First-principles data

We ran r²SCAN+rVV10 on monoclinic NaCuZn2Cl6 in C2/c and found that its volume of the unit cell is 929.6 Å³ and its number of atoms in the cell is 40.
We ran r²SCAN on Na3MoN3 in Cmc21 and found that its cell volume V is 427.3 Å³, its number of atoms in the cell is 28 and its volume per atom is 15.26 Å³.